1. Rb2PdH4 (space group P42/mnm): MACE-MPA-0 (machine-learned potential) volume of the conventional unit cell (Z = 2) 298.2 Å³, volume per atom 21.30 Å³
2. scandium indium nitride Sc4InN5 (space group #71): GGA-PBE unit-cell volume (20 atoms) 236.9 Å³
3. Hg5SSeTe3 (space group #160): PET-OMAD-S (machine-learned potential) volume of the conventional unit cell (hexagonal axes) 947.0 Å³, number of formula units Z 3
4. magnesium gallium arsenide MgGaAs (space group #5): MACE-MPA-0 (machine-learned potential) (remark: doubtful) conventional cell volume 280.1 Å³, number of formula units Z 4
5. MgYZnGa (space group F-43m): HSE unit cell volume 324.3 Å³, number of atoms in the cell 16
6. intermetallic Pt6Cu3NiAl6 (space group #107): GGA-PBEsol volume of the unit cell (32 atoms) 447.2 Å³, volume per atom 13.98 Å³
7. Al (space group #69): GGA-PBEsol (remark: doubtful) unit cell volume (8 atoms) 145.9 Å³
8. Ti2Se (space group P63/mmc): vdW-DF3-opt1 unit cell volume 102.2 Å³, number of atoms in the cell 6, volume per atom 17.04 Å³
9. potassium copper oxide K2Cu3O4 (space group #12): r2SCANh conventional cell volume (Z = 2) 225.5 Å³
10. MoO3 (space group P21): r2SCAN+D4 unit cell volume (Z = 2) 109.2 Å³, volume per atom 13.65 Å³
11. potassium copper rhodium fluoride K2Cu3RhF12 (space group #2): r2SCAN+U unit cell volume 266.2 Å³, number of formula units Z 1
12. B4Te3SeS4 (space group #1): HSE06+D3 cell volume V (12 atoms) 326.2 Å³
13. strontium palladium phosphide SrPd2P4 (space group #139): GGA-PBEsol unit cell volume 265.5 Å³, number of atoms in the cell 14, volume per atom 18.97 Å³
14. copper titanium selenide Cu2TiSe3 (space group #11): r2SCAN+rVV10 unit-cell volume 242.3 Å³, number of formula units Z 2
15. Tl2Al2Se3S (space group #6): MACE-MPA-0 (machine-learned potential) cell volume (8 atoms) 260.1 Å³
16. BeGeSb2 (space group I-42d): PET-OMAD-S (machine-learned potential) unit cell volume 399.1 Å³, number of formula units Z 4